r²SCAN+rVV10 predicts that SnBrCl (Pnma) has a volume of the unit cell (Z = 4) of 340.7 Å³.

r²SCAN predicts that WNbB2 (Amm2) has a cell volume V (8 atoms) of 86.60 Å³ and a volume per atom of 10.83 Å³.

r²SCAN predicts that Hf3TaSb4 (R3) has a unit-cell volume (hexagonal axes, 24 atoms) of 514.7 Å³ and a volume per atom of 21.45 Å³.

r²SCAN predicts that Zn7Ti3Sc3 (R3m) (remark: doubtful) has a cell volume (hexagonal axes) of 651.7 Å³ and a number of formula units Z of 3.